First-principles data

We ran rSCAN on monoclinic In₂Ag₂SSe₃ (C2, no. 5) and found that its calculated bandgap is 0.5 eV. We ran r2SCAN on the 155Gd Mössbauer spectrum of GdAu2 (I4/mmm) and found that its gadolinium isomer shift δIS (rel. to source in SmPd₃ matrix) is 0.32 mm/s, its electric quadrupole interaction parameter eQV_zz for gadolinium is -0.96 mm/s, its gadolinium electric field gradient (Vzz) is -2.19 ×10²¹ V/m² and its η of the EFG at Gd is 0.19. We ran HSE06 on a vacant O site neighboring an interstitial H atom in hafnon (HfSiO₄) (remark: the atom fills the vacancy) and found that its Eb (Va_O× + Hᵢ• ⇌ (Va_O-Hᵢ)•, isolated defects minus complex) is 2.08 eV. When monoclinic SnHg₂Rb₂Te₄ (C2/m, no. 12) is calculated with r2SCAN + spin-orbit coupling, the spin-splitting energy ΔE (VB) is 0.00 meV, the VB spin-splitting coefficient α is 0.00 eV Å, the conduction-band spin splitting is 0.00 meV and the spin-splitting coefficient α for conduction electrons is 0.00 eV Å. When cubic RhMgGd₄ (F-43m, no. 216) is calculated with r2SCAN, the 5d-projected electron count per Gd site in the occupied bands is 2.2, the Gd 5d-band center vs. EF (occupied states) is -1.43 eV, the 4f-projected electron count per Gd site in the occupied bands is 7.0, the Gd 4f-band center vs. EF (occupied states) is -5.45 eV, the 4d-projected electron count per Rh site in the occupied bands is 8.4 and the Rh 4d-band center vs. EF (occupied states) is -2.66 eV. We ran r2SCAN shifted to the HSE06 gap on trigonal BiGeSbO₆ (P-31c, no. 163) and found that its optical absorption edge at 1 μm⁻¹ (direct transitions only) is 4.21 eV, its calculated excess of the optical onset over the energy gap is 0.48 eV, its optical absorption edge at 10 μm⁻¹ (direct transitions only) is 4.72 eV, its 589 nm absorption coefficient due to k-conserving transitions is 0.00 per μm and its ideal solar conversion efficiency of a 0.5 micron thick PV cell without phonon-assisted absorption is 0.0 %. We ran r2SCAN+rVV10 on monoclinic UNaRb₂Se₄ (P2/m, no. 10) and found that its V/N is 31 Å³ per atom. When K2LiCrH6 (P-3m1) is calculated with LDA, the net spin moment is 0.3 μB per atom. We ran PET-OMat-S (machine-learned potential) on a neutral Mo interstitial in CaMo6Te6 (P-6) (26-atom cell, from the pure elements) and found that its formation enthalpy is 3.6 eV. When MoPd2Au (P4/mmm) is calculated with r2SCAN, the G is 69.9 GPa, the Young's modulus (Y) is 188 GPa, the lateral contraction ratio ν is 0.34, the crystallographic density Dx is 13.5 g/cm³, the B is 196 GPa and the universal anisotropy index (5G_V/GR + KV/KR − 6) is 0.67. When orthorhombic AgCo₂La₆ (Immm, no. 71) is calculated with r2SCAN, the NN La–Co separation is 2.51 Å and the NN La–Ag separation is 3.06 Å. When triclinic Zn₂Be₂HgSTe₄ (P1, no. 1) is calculated with SevenNet-0 (machine-learned potential), the G_Hill is 15.09 GPa, the isotropic Young's modulus in the Voigt–Reuss–Hill (VRH) scheme is 41.03 GPa, the νH is 0.359, the longitudinal sound velocity vl (polycrystalline) is 3.453 km/s, the transverse wave speed cT in a polycrystalline solid is 1.618 km/s and the θD from elastic constants is 183.8 K.